First-principles data

r2SCAN meta-GGA gives Er1 Li1 Mg3 O5 (Imm2) (remark: 4f moments left out) a magnetic moment of 0.00 μB/formula unit.
r2SCAN meta-GGA predicts that C3 Re1 Sc2 (P63/mmc) (remark: the magnetic order is undecided) has a magnetic moment of 0.63 μB/formula unit.
r2SCAN+rVV10 predicts that Cr1 Mg4 N1 O4 (I4/mmm) has a magnetic moment of 0.00 μB/formula unit.
r2SCAN meta-GGA predicts that Cu2SeS (P-4m2) has a magnetic moment of 0.00 μB/formula unit.
r2SCAN+rVV10 predicts that B1 Ir1 O3 Sn3 (R3) has a magnetic moment of 0.00 μB/formula unit.
DFT (PBEsol) gives Co1 Cr4 Mn1 Se8 (F-43m) (remark: not the ground state) a magnetic moment of 17.90 μB/formula unit.
r2SCAN+U+rVV10 gives Cl5 Mn1 W1 (C2221) a magnetic moment of 0.00 μB/formula unit.
r2SCAN meta-GGA gives VMo2 (C2/m) a magnetic moment of 0.00 μB/formula unit.
OFR2 gives SmRh2 (Fd-3m) (remark: 4f moments left out) a magnetic moment of 0.00 μB/formula unit.
r2SCAN+U gives Cr3 O10 V2 (P21) a magnetic moment of 8.00 μB/formula unit.
RPBE gives Au4 Cr1 (I4/m) (remark: other calculations of this phase find no net moment) a magnetic moment of 4.08 μB/formula unit.
r2SCAN meta-GGA predicts that Sr2TaMoO6 (P4/mbm) has a magnetic moment of 0.00 μB/formula unit.
r2SCAN+rVV10 gives Ag1 F6 Li1 (P-31c) a magnetic moment of 0.00 μB/formula unit.
r2SCAN meta-GGA predicts that Co3 Ta1 (I4/mmm) has a magnetic moment of 2.6 μB/formula unit.
r2SCAN meta-GGA gives Na1 S3 Sc2 (P63/mmc) a magnetic moment of 0.00 μB/formula unit.
r2SCAN+U predicts that angelellite (Fe4O3(AsO4)2) has a magnetic moment of 0.00 μB/formula unit.
r2SCAN meta-GGA gives K2 N4 W1 Zr1 (I-4) a magnetic moment of 0.00 μB/formula unit.
HSE06 hybrid DFT predicts that Cr5O12 (R-3c) has a magnetic moment of 0.00 μB/formula unit.
r2SCAN+rVV10 gives Ag1 Bi5 Te2 (R-3m) a magnetic moment of 0.00 μB/formula unit.
r2SCAN+rVV10 gives Ag3 Sb1 Te3 (R-3) a magnetic moment of 0.00 μB/formula unit.
r2SCAN+U gives Ag3 F7 Ni2 (C2/m) (remark: the magnetic order is undecided) a magnetic moment of 4.00 μB/formula unit.
r2SCAN meta-GGA gives Cs4K3Ge13 (P3m1) a magnetic moment of 0.00 μB/formula unit.
r2SCAN+rVV10 gives Cr9 Hf1 (P4/mmm) a magnetic moment of 1.84 μB/formula unit.
r2SCAN meta-GGA gives MnIn (P4/mmm) (remark: other calculations of this phase find no net moment) a magnetic moment of 3.79 μB/formula unit.
r2SCAN meta-GGA predicts that Fe7 Ni5 (P4/mmm) has a magnetic moment of 23.08 μB/formula unit.
r2SCAN meta-GGA gives Al3 Cr1 Fe1 Mn1 Si3 (C2/m) a magnetic moment of 0.00 μB/formula unit.
r2SCAN+D4 gives GaI3 (I222) a magnetic moment of 0.00 μB/formula unit.
r2SCAN+rVV10 predicts that C10H5F5Fe (P21/m) has a magnetic moment of 0.00 μB/formula unit.
r2SCAN meta-GGA gives Al2 Fe1 Rh1 (P4/mmm) a magnetic moment of 0.38 μB/formula unit.
r2SCAN meta-GGA predicts that Al3 B8 Mo1 (Cmmm) has a magnetic moment of 0.00 μB/formula unit.
r2SCAN meta-GGA gives Cu4 Pt1 Y1 (F-43m) a magnetic moment of 0.00 μB/formula unit.
r2SCAN meta-GGA gives F6 Mo1 Sc1 (P-6) a magnetic moment of 0.00 μB/formula unit.